Computed values

Within DFT (r2SCAN), Ba₂Sn₃ (Cmce, No. 64) is found to have an elastic modulus c11 of 45.0 GPa, an elastic modulus c12 of 23.4 GPa, an elastic modulus c13 of 26.7 GPa, an elastic modulus c22 of 58.6 GPa, an elastic modulus c23 of 25.1 GPa and an elastic modulus c33 of 54.4 GPa.

In₆MoO₁₂ (R-3, No. 148) was studied in DFT (r2SCAN), where its elastic modulus c15 equals 7.9 GPa.

Pt₉ScTa₂ (P4/mmm, No. 123) was studied in DFT (r2SCAN), where its elastic modulus c11 equals 371 GPa, its elastic modulus c12 equals 206 GPa, its elastic modulus c13 equals 199 GPa, its elastic modulus c33 equals 367 GPa, its elastic modulus c44 equals 117 GPa and its elastic modulus c66 equals 119 GPa.

Within r²SCAN+rVV10, C₁₅H₂₄N₂O₄ (P1, No. 1) is found to have an elastic modulus c45 of 3.6 GPa, an elastic modulus c46 of -0.4 GPa and an elastic modulus c56 of -0.1 GPa.

GeS₂SeY₄ (P2/m, No. 10) was studied in DFT (r2SCAN), where its elastic modulus c11 equals 152 GPa, its elastic modulus c12 equals 43.0 GPa, its elastic modulus c13 equals 56.0 GPa, its elastic modulus c22 equals 153 GPa, its elastic modulus c23 equals 57.4 GPa and its elastic modulus c33 equals 134 GPa.

Cu3ZnW4O16 (P1) was studied in DFT (r2SCAN), where its elastic modulus c44 equals 71.1 GPa, its elastic modulus c55 equals 46.2 GPa, its elastic modulus c66 equals 74.0 GPa, its elastic modulus c14 equals -8.1 GPa, its elastic modulus c15 equals -46.5 GPa and its elastic modulus c16 equals -33.1 GPa.

Nb₅Ta₄Ti₂ (P-1, No. 2) was studied in DFT (r2SCAN), where its elastic modulus c11 equals 238 GPa, its elastic modulus c12 equals 145 GPa, its elastic modulus c13 equals 141 GPa, its elastic modulus c22 equals 221 GPa, its elastic modulus c23 equals 145 GPa and its elastic modulus c33 equals 227 GPa.

Within DFT (r2SCAN), V₄WZr (F-43m, No. 216) is found to have an elastic modulus c11 of 223 GPa, an elastic modulus c12 of 176 GPa and an elastic modulus c44 of 31.3 GPa.

Within r²SCAN+rVV10, Lu(OH)2Br (P21/m) is found to have an elastic modulus c46 of 4.4 GPa.

α-manganese telluride (P6₃/mmc, No. 194) was studied in r²SCAN+rVV10, where its elastic modulus c11 equals 91.8 GPa, its elastic modulus c12 equals 39.6 GPa, its elastic modulus c13 equals 37.2 GPa, its elastic modulus c33 equals 96.4 GPa and its elastic modulus c44 equals 26.4 GPa.

Within DFT (r2SCAN), krauskopfite (BaSi₂O₄(OH)₂·2H₂O) is found to have an elastic modulus c11 of 106 GPa, an elastic modulus c12 of 38.1 GPa, an elastic modulus c13 of 35.8 GPa, an elastic modulus c22 of 55.0 GPa, an elastic modulus c23 of 23.0 GPa and an elastic modulus c33 of 86.5 GPa.

N₅OY₆ (C2/m, No. 12) was studied in DFT (r2SCAN), where its elastic modulus c46 equals 2.8 GPa.

Within r²SCAN+rVV10, EuN₃O₉ (P2₁/c, No. 14) is found to have an elastic modulus c46 of -1.0 GPa.

O₁₂Tm₆U (R-3, No. 148) was studied in DFT (r2SCAN), where its elastic modulus c11 equals 251 GPa, its elastic modulus c12 equals 138 GPa, its elastic modulus c13 equals 94.6 GPa, its elastic modulus c33 equals 270 GPa, its elastic modulus c44 equals 74.2 GPa and its elastic modulus c14 equals -19.6 GPa.

Fe₈GaO₁₆Zn₃ (Pm, No. 6) was studied in r²SCAN+U, where its elastic modulus c11 equals 280 GPa, its elastic modulus c12 equals 114 GPa, its elastic modulus c13 equals 150 GPa, its elastic modulus c22 equals 299 GPa, its elastic modulus c23 equals 148 GPa and its elastic modulus c33 equals 263 GPa.

B₅LiO₁₀Pb₂ (P2₁/m, No. 11) was studied in DFT (r2SCAN), where its elastic modulus c46 equals 5.7 GPa.